Computed values

When monoclinic K₂PuZrS₄ (P2/m) is calculated with r2SCAN, the E above hull is 23 meV per atom, the E_coh per atom is 4.66 eV/atom, the DOS at the Fermi level is 0.40 per eV per atom, the unrenormalised electronic heat capacity coefficient is 7.52 mJ/(mol K²), the mass per unit volume is 4.49 g/cm3 and the SOC-corrected formation energy is -1.841 eV/atom. When a-Si-O-N (N/(N+O) = 0.17) is calculated with r²SCAN+rVV10 (remark: a learned potential made the glass; the cells have voids), the S_vib(300 K) is 1.55 k_B per atom and the phonon zero-point energy is 106 meV per atom. When cubic RhRu (Pm-3m) (lattice parameters set to RhAl values) is calculated with PBEsol+DMFT, the linear specific heat coefficient γ is 14.152 mJ/(mol K²). We ran r²SCAN+rVV10 on amorphous Si65Mg35 oxynitride with 56% N (remark: a learned potential made the glass) and found that its S_vib(300 K) is 1.53 k_B per atom and its phonon zero-point energy is 98.9 meV per atom. When the CoSn₃ phase is calculated with r2SCAN, the ΔV/V on formation from the elements is -11.57 %, the enthalpy of formation from the elements is -1.16 kJ/mol, the ΔE vs. competing phases is 1.16 kJ/mol, the E is 123.700 GPa, the bulk modulus B is 77.6 GPa and the polycrystalline shear modulus is 50.1 GPa. We ran PBEsol on A15 Mo₃Ga and found that its orientation-averaged linear thermal expansion coefficient αL(300 K) is 6.248 ppm/°C, its Grüneisen parameter at 300 K is 1.791, its Cp at 300 K is 94.24 J/(mol K) and its entropy (298.15 K) is 112.48 J/(mol K). We ran r²SCAN, quasi-harmonic to first order, at constant pressure, with the electrons' part, if any on wakefieldite (YVO₄) and found that its Cp(300 K) from r2SCAN is 111.0 J/(mol K). Measurements on it find a heat capacity of 115 J/(mol K) (zircon, 298 K). When MnAgZn2 (Fm-3m) is calculated with r2SCAN, the E above hull is 47 meV per atom, the E_coh per atom is 2.29 eV/atom, the DOS at the Fermi level is 0.33 per eV per atom, the unrenormalised electronic heat capacity coefficient is 3.08 mJ/(mol K²) and the mass per unit volume is 8.17 g/cm3.